Compound & Symmetry & Theory & Result \\
\hline
Mn7Sn(PO4)12 & P1 & r2SCAN+U & spontaneous magnetization 0.16 T; P(E_F) 100 % \\
Cs₃Se₂O₈ & C2, #5 & DFT-r2SCAN & spontaneous magnetization 0.043 T \\
BiSr₃O₆ & P2₁/c, #14 & DFT-r2SCAN & spontaneous magnetization 0.072 T; P(E_F) -98 % \\
Mn₅Se₈ & P-3m1, #164 & DFT-r2SCAN & spontaneous magnetization 0.79 T; P(E_F) 99 % \\